Computed values

Q: What does r2SCAN+rVV10 give for a chemically disordered alloy of La0.267Pb0.733Se (space group Fm-3m) (remark: The cell didn't keep the structure that is given, since its atoms moved up to 0.9 Å from their sites and it was strained by 5%, so its values are those of a distorted form)?
A: The average Pb–Se bond length is 3.18 Å and the average La–Se bond length is 3.03 Å.